First-principles data

[r2SCAN] TlBi2 (P6/mmm, #191): volume of the unit cell = 96.12 Å³, number of formula units Z = 1
[r2SCAN+rVV10] CsYCdSe3 (Cmcm, #63): volume of the unit cell = 745.2 Å³, number of atoms in the cell = 24
[PBEsol] TaMnPt6 (P4/mmm): volume of the unit cell = 120.1 Å³, number of formula units Z = 1
[HSE06] stannite Cu2HgSnSe4 (I-42m): volume of the unit cell = 398.7 Å³, number of atoms in the cell = 16
[r2SCAN] Cs2RbSbO3 (P2_13, #198): volume of the unit cell (28 atoms) = 768.9 Å³
[optB86b-vdW] PbSiO3 (P2/c, #13): volume of the unit cell = 896.4 Å³, number of atoms in the cell = 60
[r2SCAN] ordered In0.8Ga0.2As (R3m, #160): volume of the unit cell (hexagonal axes, 30 atoms) = 821.0 Å³
[r2SCAN+rVV10] TeO2 (Pmc2_1, #26): volume of the unit cell = 180.6 Å³, number of atoms in the cell = 12, volume per atom = 15.05 Å³
[PBE+D3] As (Pm-3m, #221): volume of the unit cell (1 atom) = 20.17 Å³
[r2SCAN+U] MgZnMnO4 (P4_122, #91): volume of the unit cell = 284.8 Å³, number of formula units Z = 4
[rev-vdW-DF2] SiSb2S4 (R-3m, #166): volume of the unit cell (hexagonal axes, Z = 3) = 470.6 Å³
[r2SCAN] Ta2Nb6B (Cmcm, #63): volume of the unit cell (36 atoms) = 592.9 Å³
[r2SCAN] ordered Nb0.5Ta0.5P (P-6m2, #187): volume of the unit cell = 63.61 Å³, number of atoms in the cell = 4, volume per atom = 15.90 Å³
[r2SCAN] TaNbO5 (P4/nmm, #129): volume of the unit cell (14 atoms) = 198.0 Å³
[BLYP] NaCl-type SnAs: volume of the unit cell = 217.0 Å³, number of formula units Z = 4
[LDA] graphite (C) (P63/mmc): volume of the unit cell = 33.92 Å³, number of atoms in the cell = 4
[PET-OMat-S (machine-learned potential)] V2W3CN4 (P3m1, #156): volume of the unit cell = 97.72 Å³, number of formula units Z = 1
[PBE] PrScSi (I4/mmm, #139): volume of the unit cell (Z = 4) = 297.8 Å³
[rev-vdW-DF2] Sb2Se5 (C2/m, #12): volume of the unit cell (Z = 2) = 393.5 Å³, volume per atom = 28.11 Å³
[r2SCAN] MgLi2SiS4 (I-42m, #121): volume of the unit cell (16 atoms) = 318.3 Å³
[rev-vdW-DF2] BiSeI (Pnma): volume of the unit cell = 395.4 Å³, number of formula units Z = 4, volume per atom = 32.95 Å³
[SevenNet-l3i5 (machine-learned potential)] Ca2In2O5 (C2/c, #15): volume of the unit cell = 510.9 Å³, number of atoms in the cell = 36
[r2SCAN] RaCd2Sb2 (P-3m1, #164): volume of the unit cell (5 atoms) = 170.5 Å³
[vdW-DF3-opt2] HgPb2I4 (C2/m, #12): volume of the unit cell (14 atoms) = 654.5 Å³